Calculations on SrPd4As2 (P42/mnm) with DFT-r2SCAN yield an energy above hull of 0.0 meV/atom, a cohesive energy of 4.12 eV/atom, a states at Fermi level of 0.42 per eV per atom, an unenhanced Sommerfeld coefficient of 7.00 mJ/(mol K²) and a density of 8.77 g/cm³.
Calculations on VP (P-6m2) with PBEsol+DMFT yield an electronic heat capacity coefficient γ of 1.606 mJ/(mol K²).
Calculations on WPd2Ag (P4/mmm) with PBEsol+DMFT yield an electronic heat capacity coefficient γ of 4.608 mJ/(mol K²).
Calculations on Ni2AsTe2 (P63/mmc) with r²SCAN+rVV10 yield an energy above hull of 10 meV/atom, a cohesive energy of 3.84 eV/atom, a states at Fermi level of 0.58 per eV per atom, an unenhanced Sommerfeld coefficient of 6.80 mJ/(mol K²), a density of 7.47 g/cm³ and a formation energy with spin-orbit coupling of -0.262 eV/atom.
Calculations on InGaAlAs3 (Cm) with DFT-PBEsol yield a lowest optical phonon at the zone centre (negative if imaginary) of 60.12 cm⁻¹, a mean linear thermal expansion coefficient at 300 K of 4.598 10⁻⁶/K, a mean Grüneisen parameter at 300 K of 0.576, a heat capacity at constant pressure at 300 K of 138.66 J/(mol K) and an entropy at 298.15 K of 202.14 J/(mol K).
Calculations on Ge2SeS (P21/m) with r²SCAN+rVV10 yield a vibrational entropy (50 K) of 20.0 J/(mol K), a vibrational entropy (100 K) of 54.4 J/(mol K), a vibrational entropy (200 K) of 108.8 J/(mol K), a vibrational entropy (298 K) of 145.2 J/(mol K), a vibrational entropy (600 K) of 212.8 J/(mol K) and a vibrational entropy (1000 K) of 263.2 J/(mol K).
With DFT-r2SCAN, we obtain for CrPd6Cu5 (Cmmm) an energy above hull of 0.0 meV/atom, a cohesive energy of 4.10 eV/atom, a states at Fermi level of 0.44 per eV per atom, an unenhanced Sommerfeld coefficient of 12.5 mJ/(mol K²) and a density of 10.38 g/cm³.
With r²SCAN+rVV10, we obtain for Tl4Bi3MnS8 (R-3m) an energy above hull of 35 meV/atom, a cohesive energy of 3.35 eV/atom, a states at Fermi level of 0.29 per eV per atom, an unenhanced Sommerfeld coefficient of 10.9 mJ/(mol K²), a density of 7.27 g/cm³ and a formation energy with spin-orbit coupling of -0.434 eV/atom.
Calculations on Ag2PtO4 (C2/m) with DFT-r2SCAN yield an energy above hull of 96 meV/atom, a cohesive energy of 3.53 eV/atom, a states at Fermi level of 0.19 per eV per atom, an unenhanced Sommerfeld coefficient of 3.15 mJ/(mol K²), a density of 8.74 g/cm³ and a formation energy with spin-orbit coupling of -0.293 eV/atom.
Experimentally, Al2O3 (α (corundum), R-3c) has a standard entropy of 50.99 J/(mol K) (298 K). With DFT-r2SCAN, we obtain for Rh2O3(II)-type Al2O3 a vibrational entropy (50 K) of 0.5 J/(mol K), a vibrational entropy (100 K) of 4.5 J/(mol K), a vibrational entropy (200 K) of 26.0 J/(mol K), a vibrational entropy (298 K) of 52.0 J/(mol K), a vibrational entropy (600 K) of 120.0 J/(mol K) and a vibrational entropy (1000 K) of 179.0 J/(mol K).
With DFT-r2SCAN, we obtain for Ni2Ga2Sn (P-3m1) an energy above hull of 96 meV/atom, a cohesive energy of 3.89 eV/atom, a states at Fermi level of 0.25 per eV per atom, an unenhanced Sommerfeld coefficient of 2.90 mJ/(mol K²), a density of 8.22 g/cm³ and a formation energy with spin-orbit coupling of -0.243 eV/atom.
Calculations on Ca2Cu4Zn3Ga (P-4m2) with DFT-r2SCAN yield an energy above hull of 69 meV/atom, a cohesive energy of 2.90 eV/atom, a states at Fermi level of 0.42 per eV per atom, an unenhanced Sommerfeld coefficient of 10.0 mJ/(mol K²) and a density of 5.75 g/cm³.
With DFT-r2SCAN, we obtain for Zr2Fe3Si (P63/mmc) a vibrational entropy (50 K) of 6.6 J/(mol K), a vibrational entropy (100 K) of 37.2 J/(mol K), a vibrational entropy (200 K) of 106.8 J/(mol K), a vibrational entropy (298 K) of 158.4 J/(mol K), a vibrational entropy (600 K) of 257.4 J/(mol K) and a vibrational entropy (1000 K) of 333.0 J/(mol K).
With DFT-r2SCAN, we obtain for CrPt12Cu3 (P4/mmm) an energy above hull of 3 meV/atom, a cohesive energy of 5.40 eV/atom, a states at Fermi level of 0.91 per eV per atom, an unenhanced Sommerfeld coefficient of 34.4 mJ/(mol K²), a density of 18.46 g/cm³ and a formation energy with spin-orbit coupling of -0.174 eV/atom.
With DFT-r2SCAN, we obtain for MgMnGe (P4/nmm) a vibrational entropy (50 K) of 6.3 J/(mol K), a vibrational entropy (100 K) of 27.0 J/(mol K), a vibrational entropy (200 K) of 65.4 J/(mol K), a vibrational entropy (298 K) of 92.4 J/(mol K), a vibrational entropy (600 K) of 143.1 J/(mol K) and a vibrational entropy (1000 K) of 180.9 J/(mol K).
Calculations on HfTi2NiCu2Al3 (Amm2) with DFT-r2SCAN yield an energy above hull of 34 meV/atom, a cohesive energy of 4.79 eV/atom, a states at Fermi level of 0.42 per eV per atom, an unenhanced Sommerfeld coefficient of 8.91 mJ/(mol K²), a density of 6.70 g/cm³ and a formation energy with spin-orbit coupling of -0.458 eV/atom.